Simulation summary

platinum in R-3m was studied in rev-vdW-DF2, where its unit cell volume (hexagonal axes, 9 atoms) equals 140.1 Å³. Within LDA, palladium is found to have a cell volume (4 atoms) of 56.61 Å³ and a volume per atom of 14.15 Å³. Within MACE-MPA-0 (machine-learned potential), TiTaCo3Ir in R3m is found to have a cell volume (hexagonal axes, 18 atoms) of 241.0 Å³. Ga3ZnCdAs3Se2 in Cm was studied in r2SCAN+rVV10, where its cell volume (20 atoms) equals 470.6 Å³. Al2Ga2ScN5 in C2/m was studied in PET-OMat-S+D3(BJ) (machine-learned potential), where its volume of the conventional unit cell equals 187.5 Å³ and its number of formula units Z equals 2. Within r2SCAN+rVV10, CH4FrN3 in Pnma is found to have a unit cell volume (Z = 4) of 411.1 Å³. PbMgCs2Cl6 in Fm-3m was studied in r2SCAN50, where its cell volume (40 atoms) equals 1208 Å³ and its volume per atom equals 30.20 Å³. Within r²SCAN, NiAs-type palladium antimonide is found to have a volume of the conventional unit cell of 82.52 Å³ and a number of atoms in the cell of 4. Within PBE+D3(BJ), bismuth selenide in Immm is found to have a conventional cell volume of 541.0 Å³ and a number of atoms in the cell of 20. Within r2SCAN+rVV10, RuBiF7 in C2/m is found to have a cell volume V (Z = 4) of 464.4 Å³. Within r2SCAN+rVV10, RaZrO3 in Pm-3m is found to have a unit cell volume of 75.80 Å³ and a number of atoms in the cell of 5. Within r²SCAN, AlCuMgCa in C2/m is found to have a unit cell volume of 339.7 Å³ and a number of formula units Z of 4. C14H5AsO5S2W in P-1 was studied in r2SCAN+rVV10, where its volume of the conventional unit cell (56 atoms) equals 766.6 Å³ and its volume per atom equals 13.69 Å³. Within MACE-MPA-0 (machine-learned potential), bismuth antimonate in I41/a is found to have a cell volume of 335.8 Å³ and a number of atoms in the cell of 24. Within PET-OMAD-S (machine-learned potential), Al4PAs2Sb in Pmm2 is found to have a cell volume of 188.8 Å³, a number of formula units Z of 1 and a volume per atom of 23.60 Å³. paraelectric lithium niobate was studied in SCAN, where its volume of the conventional unit cell (hexagonal axes) equals 324.3 Å³, its number of formula units Z equals 6 and its volume per atom equals 10.81 Å³. Fe3AlB4 in Pmmm was studied in PBEsol, where its cell volume V equals 65.99 Å³ and its number of formula units Z equals 1. SrCd2N2 in P-3m1 was studied in r2SCAN+rVV10, where its conventional cell volume (5 atoms) equals 82.35 Å³ and its volume per atom equals 16.47 Å³. C7H10O5 in P1 was studied in rVV10, where its volume of the conventional unit cell equals 183.5 Å³ and its number of atoms in the cell equals 22. PtS in P42/mmc was studied in PBEsol, where its unit cell volume (Z = 2) equals 73.39 Å³ and its volume per atom equals 18.35 Å³. AlIr in P4/mmm was studied in r2SCAN+SOC, where its volume of the conventional unit cell equals 26.81 Å³, its number of formula units Z equals 1 and its volume per atom equals 13.40 Å³. Within r2SCANh, AlBi3O6 in Cmc21 is found to have a unit cell volume (Z = 4) of 606.0 Å³. molybdenum phosphide in P-6m2 was studied in optB88-vdW, where its cell volume equals 29.47 Å³ and its number of atoms in the cell equals 2. Within r²SCAN, tetragonal lead bismuth niobate is found to have a unit cell volume (Z = 2) of 378.6 Å³. Within PBE, TaNbAl6 in Cmmm is found to have a unit-cell volume of 255.2 Å³ and a number of formula units Z of 2. Within PBEsol, CoFe2 in P-3m1 is found to have a volume of the conventional unit cell (3 atoms) of 32.98 Å³. Within HSE06, Heusler SnCo2Sc (remark: doubtful) is found to have a cell volume of 259.8 Å³ and a number of formula units Z of 4. Within PBEsol, Ga2InSc3N6 in P3m1 is found to have a volume of the conventional unit cell (12 atoms) of 160.8 Å³. B2 RhMn was studied in PBE, where its unit cell volume equals 27.89 Å³ and its number of atoms in the cell equals 2. AlY6N7 in C2/m was studied in r2SCAN+rVV10, where its unit cell volume equals 386.4 Å³ and its number of formula units Z equals 2. Sc2IrAl in P4/mmm was studied in PBEsol, where its conventional cell volume equals 70.01 Å³ and its number of atoms in the cell equals 4. theta-alumina in C2/m was studied in rigid-ion Morse (force field), where its volume of the conventional unit cell equals 178.7 Å³, its number of atoms in the cell equals 20 and its volume per atom equals 8.935 Å³.